DFT results

Task: estimate the PET-MAD-S 1.6 (machine-learned potential) result for Cs2KLa3Te5Se [P1].
Answer: volume of the conventional unit cell 491.5 Å³ and number of atoms in the cell 12